{"compound": "ZnBe15O16", "space_group": "P-4m2, no. 115", "system": "at: X", "method": "r2SCAN, harmonic, at constant volume", "molar heat capacity at constant volume at 298 K (harmonic, r²SCAN) [J/(mol K)]": 416}
{"compound": "Sc3Co2", "space_group": "P-3m1, no. 164", "method": "r2SCAN", "E_above_hull [meV per atom]": 153, "cohesive energy E_c [eV atom⁻¹]": 4.39, "DOS(E_F) [per eV per atom]": 0.65, "Sommerfeld constant without mass enhancement [mJ/(mol K²)]": 7.60, "ρ_calc [g/cm3]": 4.70}
{"compound": "BaLa2Pd9", "space_group": "R-3m, no. 166", "method": "r2SCAN", "E_above_hull [meV per atom]": 31, "cohesive energy E_c [eV atom⁻¹]": 4.59, "DOS(E_F) [per eV per atom]": 0.30, "Sommerfeld constant without mass enhancement [mJ/(mol K²)]": 8.5, "ρ_calc [g/cm3]": 9.70}
{"compound": "Rh4CuAl5", "space_group": "P4/mmm, no. 123", "method": "r2SCAN", "E_above_hull [meV per atom]": 18, "cohesive energy E_c [eV atom⁻¹]": 5.35, "DOS(E_F) [per eV per atom]": 0.21, "Sommerfeld constant without mass enhancement [mJ/(mol K²)]": 5.0, "ρ_calc [g/cm3]": 7.70}
{"compound": "Tm5Ge3C", "space_group": "P63/mcm", "method": "r2SCAN", "E_above_hull [meV per atom]": 1, "DOS(E_F) [per eV per atom]": 0.66, "Sommerfeld constant without mass enhancement [mJ/(mol K²)]": 14.04, "ρ_calc [g/cm3]": 9.37}
{"compound": "NbNi3Si2", "space_group": "C2/m, no. 12", "method": "r2SCAN", "E_above_hull [meV per atom]": 86, "cohesive energy E_c [eV atom⁻¹]": 5.51, "DOS(E_F) [per eV per atom]": 0.66, "Sommerfeld constant without mass enhancement [mJ/(mol K²)]": 9.36, "ρ_calc [g/cm3]": 7.26}
{"compound": "LaRuCoSi2", "space_group": "I-4m2, no. 119", "method": "PBEsol+DMFT", "electronic specific heat coefficient C_el/T [mJ/(mol K²)]": 6.095}
{"compound": "Mg2SiSe4", "space_group": "Pnma, no. 62", "method": "r2SCAN", "S_vib at 50 K [J/(mol K)]": 23.8, "S_vib at 100 K [J/(mol K)]": 75.6, "S_vib at 200 K [J/(mol K)]": 162.4, "S_vib at 298 K [J/(mol K)]": 224.0, "S_vib at 600 K [J/(mol K)]": 340.2, "S_vib at 1000 K [J/(mol K)]": 427.7}
{"compound": "GaAl2Te3", "space_group": "C2/m, no. 12", "method": "r2SCAN+rVV10, harmonic, at constant volume", "molar heat capacity at constant volume at 298 K (harmonic, r²SCAN) [J/(mol K)]": 139.2}
{"compound": "CoPt5Zn4", "space_group": "P4/mmm, no. 123", "method": "PBEsol+DMFT", "electronic specific heat coefficient C_el/T [mJ/(mol K²)]": 59.11}
{"compound": "Mo2B3", "space_group": "Imm2", "method": "PBEsol+DMFT", "electronic specific heat coefficient C_el/T [mJ/(mol K²)]": 4.250}
{"compound": "MgV2Ru3", "space_group": "P4/mmm", "method": "r2SCAN", "E_above_hull [meV per atom]": 0.0, "cohesive energy E_c [eV atom⁻¹]": 5.35, "DOS(E_F) [per eV per atom]": 0.44, "Sommerfeld constant without mass enhancement [mJ/(mol K²)]": 6.18, "ρ_calc [g/cm3]": 8.55}
{"compound": "LaNi2GaSb", "space_group": "P4/nmm", "method": "r2SCAN", "E_above_hull [meV per atom]": 100, "cohesive energy E_c [eV atom⁻¹]": 4.44, "DOS(E_F) [per eV per atom]": 0.54, "Sommerfeld constant without mass enhancement [mJ/(mol K²)]": 6.30, "ρ_calc [g/cm3]": 7.95, "formation energy with SOC [eV atom⁻¹]": -0.712}
{"compound": "HfIrFeB2", "space_group": "I-4m2", "method": "PBEsol+DMFT", "electronic specific heat coefficient C_el/T [mJ/(mol K²)]": 8.880}
{"compound": "(0001) Ta5Mo2 surface", "space_group": "R-3m, no. 166", "system": "t_film = 6.5 Å", "method": "PBEsol+DMFT", "electronic specific heat coefficient C_el/T [mJ/(mol K²)]": 30.926}
{"compound": "La3Pd2Sn4", "space_group": "C2/m, no. 12", "method": "r2SCAN", "E_above_hull [meV per atom]": 15, "cohesive energy E_c [eV atom⁻¹]": 4.57, "DOS(E_F) [per eV per atom]": 0.49, "Sommerfeld constant without mass enhancement [mJ/(mol K²)]": 10.44, "ρ_calc [g/cm3]": 7.64, "formation energy with SOC [eV atom⁻¹]": -0.903}
{"compound": "HfNbB3", "space_group": "Cmcm, no. 63", "method": "r2SCAN", "E_above_hull [meV per atom]": 13, "cohesive energy E_c [eV atom⁻¹]": 7.24, "DOS(E_F) [per eV per atom]": 0.14, "Sommerfeld constant without mass enhancement [mJ/(mol K²)]": 1.70, "ρ_calc [g/cm3]": 9.62, "formation energy with SOC [eV atom⁻¹]": -0.970}
{"compound": "Ni2Zn2Ga", "space_group": "C2/m, no. 12", "method": "r2SCAN", "E_above_hull [meV per atom]": 63, "cohesive energy E_c [eV atom⁻¹]": 3.26, "DOS(E_F) [per eV per atom]": 0.28, "Sommerfeld constant without mass enhancement [mJ/(mol K²)]": 3.35, "ρ_calc [g/cm3]": 8.64}
{"compound": "Ti2Nb7WSe16", "space_group": "P-6m2, no. 187", "system": "double counting: fixed, bands: pbesol, kelvin: 600", "method": "PBEsol+DMFT at 600 K with a fixed double counting", "DMFT magnetic-ion character of the band-edge states (lesser of the two edge values, 0 if there is no gap or a broad band defines it) [%]": 0.00, "electronic heat capacity coefficient by DMFT [mJ/(mol K²)]": 159}
{"compound": "CGeSi4", "space_group": "Imm2, no. 44", "method": "r2SCAN", "lowest q = 0 optical phonon frequency ν_opt (minus sign if imaginary) [1/cm]": 112.2, "mean linear thermal expansivity at room temperature [×10⁻⁶ K⁻¹]": 3.138, "overall Grueneisen parameter (T = 300 K)": 0.553, "C_p(300 K) [J/(mol K)]": 116.22, "third-law entropy at 298.15 K [J/(mol K)]": 112.62}
{"compound": "LaYRh4Sn2", "space_group": "P-6m2, no. 187", "method": "r2SCAN", "E_above_hull [meV per atom]": 40, "cohesive energy E_c [eV atom⁻¹]": 5.31, "DOS(E_F) [per eV per atom]": 0.52, "Sommerfeld constant without mass enhancement [mJ/(mol K²)]": 9.76, "ρ_calc [g/cm3]": 9.02, "formation energy with SOC [eV atom⁻¹]": -0.771}
{"compound": "TiCo6Al6", "space_group": "Immm, no. 71", "system": "-1% equibiaxial strain in (001)", "method": "PBEsol+DMFT", "electronic specific heat coefficient C_el/T [mJ/(mol K²)]": 56.99}
{"compound": "Ag4Ru6O19", "space_group": "I23, no. 197", "method": "r2SCAN", "E_above_hull [meV per atom]": 93, "cohesive energy E_c [eV atom⁻¹]": 4.28, "DOS(E_F) [per eV per atom]": 0.44, "Sommerfeld constant without mass enhancement [mJ/(mol K²)]": 30.2, "ρ_calc [g/cm3]": 6.01}
{"compound": "non-crystalline Zn30.4Al15.7O53.9", "method": "r2SCAN+rVV10", "remark": "a learned potential made the glass", "vibrational entropy S_vib at room temperature [k_B per atom]": 2.42, "zero-point vibrational energy (ZPVE) [meV per atom]": 70.5}